First-principles data

Within G0W0@r2SCAN, before the exciton, ordered CaZr0.5Ti0.5GeO5 (space group P-1, no. 2) is found to have a theoretical G₀W₀ quasiparticle gap (excitonic effects neglected) of 5.57 eV.